Calculated properties

DFT (r2SCAN) run on glassy iron-cobalt-boron (39 at.% Fe, 28 at.% Co and 33 at.% B) (remark: a learned potential made the glass; this method failed its lab check) finished: κph at 300 K = 0.88 W m⁻¹ K⁻¹